Simulation summary

Task: estimate the LDA result for tungsten monophosphide (space group P-6m2).
Answer: unit-cell volume (Z = 1) 28.27 Å³

Task: estimate the r2SCAN result for TmRh4Ge2 (space group Pnma).
Answer: cell volume V (Z = 4) 428.1 Å³ and volume per atom 15.29 Å³

Q: What does r2SCAN+D4 give for AgZn2AlS2O2 (space group Fmm2)?
A: The cell volume V is 501.3 Å³ and the number of formula units Z is 4.

Q: What does r2SCAN give for Mg5RhPd6 (space group Immm)?
A: The unit cell volume (24 atoms) is 369.1 Å³.

Q: What does PBEsol give for PtCu3 (space group Pmmm)?
A: The unit-cell volume (4 atoms) is 49.55 Å³ and the volume per atom is 12.39 Å³.

Q: What does r2SCAN+SOC give for W4Ag (space group I4/m)?
A: The unit-cell volume is 161.9 Å³ and the number of atoms in the cell is 10.

Task: estimate the PET-OMat-S (machine-learned potential) result for FeNi9Cu2 (space group P4/mmm).
Answer: unit-cell volume (12 atoms) 131.7 Å³ and volume per atom 10.97 Å³

Task: estimate the PBEsol result for CaRuGa2 (space group Pnma).
Answer: conventional cell volume (16 atoms) 295.2 Å³